{"compound": "Ta₂Si (ditantalum silicide)", "space_group": "I4/mcm", "method": "r2SCAN", "shortest Si–Si distance [Å]": 2.52, "first-neighbor distance r(Ta–Si) [Å]": 2.63}